Computed values

Q: What does r²SCAN give for Mg₃PdO₈B₂ (C2/m)?
A: The elastic stiffness C11 is 286 GPa, the elastic stiffness C12 is 69.8 GPa, the elastic stiffness C13 is 97.1 GPa, the elastic stiffness C22 is 258 GPa, the elastic stiffness C23 is 81.0 GPa and the elastic stiffness C33 is 347 GPa.

Q: What does r2SCAN+rVV10 give for BaZnMnSe3 (Cmcm)?
A: The occupation n_4p per Se atom is 5.2 and the centre of gravity of the occupied Se 4p states with respect to the top of the valence band is -2.52 eV.